Computed values

compound, space group, case, method, remark, result, measured
SiP2O6F2, P-3, +0.75% biaxial strain parallel to (0001), DFT-LDA, -, mean electron mass 0.91 electron masses, -
Hf4SnC2Se, P-6m2, -, DFT (PBEsol), without LO-TO splitting, top optical phonon 596 cm⁻¹, -
RbInBiH, P3m1, on the lattice of RbGaBiH, r2SCAN meta-GGA, -, elastic constant C33 32.18 GPa; elastic constant C44 18.61 GPa; Poisson's ratio (Hill average) 0.300; longitudinal speed of sound in a polycrystal 2.992 km/s; transverse speed of sound in a polycrystal 1.600 km/s; elastic Debye temperature 175.6 K, -
MoNi2, P6/mmm, -, RPA@PBEsol, doubtful: it includes the strain energy of another functional's geometry, energy of formation -0.01 eV per atom, -
Bi3InS6, R3m, +3% biaxial strain parallel to (0001), rVV10, without LO-TO splitting, top optical phonon 240 cm⁻¹, -
Y2O3(110)/Ta(110) interface, -, -, r2SCAN+rVV10, this method failed a lab check: a work of adhesion's change between two substrates, work of separation 1.80 J/m²; work of adhesion (at most twice the metal's surface energy) 1.80 J/m²; contact angle 112 degrees, -
Tl3OsBr7, P1, -, r2SCAN+rVV10, -, "sizes of spin moments (with spin-orbit coupling, Os) 1.06 μB", -
(20-1)-oriented TiV2Se4 surface, C2/m, "top layer Se, then VSe", r2SCAN meta-GGA, -, moment within spheres of topmost atoms (V) 1.98 μB, -
BaHfSi3O9, P-6c2, at 300 K, r2SCAN meta-GGA, -, frequency below which heat is carried in 100 nm grains (50%) 71 cm-1; frequency below which heat is carried in 100 nm grains (90%) 347 cm-1, -
V3CrFe2, P4/mmm, -, r2SCAN meta-GGA, -, volume 12.8 Å³ per atom, -
TlBaPaS4, I4mm, -, HSE06 hybrid DFT, -, theoretical least direct gap 2.56 eV; theoretical band gap with spin-orbit coupling 2.08 eV; theoretical least direct gap with spin-orbit coupling 2.35 eV, -
Ti2FeRu4RhB2, P2/m, -, r2SCAN meta-GGA, -, magnetisation 0.021 T; spin polarisation at Fermi level 4 %, "Ti2FeRu4RhB2 (P4/mbm): saturation moment per atom = 0.06 μB (5 K, at 7 T)"
Fe3Pt2, Fdd2, -, r2SCAN meta-GGA, -, net moment 2.02 μB per atom, -
Sr2RhIr3As4, P-4m2, -, r2SCAN meta-GGA, -, "electrons per atom (filled shells, As 4p) 3.6; band centre from the Fermi level (filled shells, As 4p) -4.52 eV", -
RaW(PO4)2, C2/m, -, r2SCAN+U, -, energy above hull 0.0 meV/atom; density 5.64 g/cm³, -
K2HgGeSe4, I-42m, -, DFT (PBEsol), -, energy of formation -0.69 eV per atom, -
InGa5PBi5, Pmm2, -, DFT-LDA, doubtful: it includes the strain energy of another functional's geometry, energy of formation 0.05 eV per atom, -
Ni2Au, Fd-3m, -, AM05, -, volume 12.4 Å³ per atom, -
Ni3Pd5Cu4, P4/mmm, "double counting: fixed, bands: r2scan, kelvin: 600", r2SCAN+DMFT at 600 K with a fixed double counting, -, "magnetic ions' share of the states at the poorer edge of the gap by DMFT, taken as 0 if there is no gap or a wide band sets it 0.00 %", -
NbS2I2, C2/m, -, r2SCAN meta-GGA, -, shear modulus 9 GPa; Young's modulus 22 GPa, -
Ge5Si2, Imma, "neutral V_{Ge} center (site 1 of 3), 28-atom supercell, Si-rich conditions", DFT-LDA, doubtful: it includes the strain energy of another functional's geometry, defect formation energy 2.35 eV, -
BaCu3O4, Cmmm, -, r2SCAN meta-GGA, -, elongation of the equilibrium shape 1.06; flatness of the equilibrium shape 1.63; share of the equilibrium shape on its main form of face 54 %; mean surface energy of the equilibrium shape 0.74 J/m²; formation energy of a 5 nm particle -1.212 eV per atom; sphericity of the equilibrium shape 0.88, -
Li2Mg2(SO4)3, Pbcn, "N_{O} center, 8d site (0.18, 0.17, 0.74)", r2SCAN with HSE06 band edges, -, transition level above valence band (+1/0) 0.97 eV; transition level below conduction band (+1/0) 6.79 eV; transition level above valence band (0/-1) 3.04 eV; transition level below conduction band (0/-1) 4.72 eV, -
tetragonal In(101)/rhombohedral MoS2(0001), -, -, r2SCAN+rVV10, this method failed a lab check: work of separation, work of separation 0.53 J/m², -
YMnInSe3, P21/m, -, r2SCAN+rVV10, -, electron mass (at 8° from the normal to the ab plane) 0.67 m_e; electron mass (at 8° from a) 1.3 m_e; electron mass (along b) 1.4 m_e, -
ScHfZn, I4mm, -, r2SCAN meta-GGA, -, reflectance (450 nm) 49 %; reflectance (550 nm) 50 %; reflectance (633 nm) 52 %; reflectance (650 nm) 52 %, -
Cs3SmHo2S6, C2/m, -, r2SCAN+rVV10, -, mean Bader charge (Cs) 0.79 e; mean Bader charge (Sm) 1.96 e; mean Bader charge (Ho) 1.98 e; mean Bader charge (S) -1.38 e, -
WPt5Zn4, P4/mmm, -, PET-OMat-S (machine-learned potential), -, elastic constant C44 79.00 GPa; Poisson's ratio (Hill average) 0.332; longitudinal speed of sound in a polycrystal 4.171 km/s; transverse speed of sound in a polycrystal 2.091 km/s; elastic Debye temperature 284.1 K, -
CsYb3Se4, P63/mmc, -, r2SCAN+rVV10, -, plasma frequency 0.35 eV; rms Fermi velocity 0.25 ×10⁵ m/s; resistivity times mean free path 129 ×10⁻¹⁶ Ω m²; lowest plasma frequency 0.09 eV; highest plasma frequency 0.42 eV; resistivity times mean free path along best axis 90.6 ×10⁻¹⁶ Ω m², -
Ta2RuSi2, P4/mbm, -, r2SCAN meta-GGA, -, wavelength (dip in reflectance) 740 nm; reflectance (dip in reflectance) 48 %, -
SrMgSn, P63/mmc, -, HSE06 hybrid DFT, -, theoretical band gap with spin-orbit coupling 0.00 eV, -
patronite vanadium tetrasulfide, -, -, r2SCAN+rVV10, -, net moment 0.00 μB per atom, -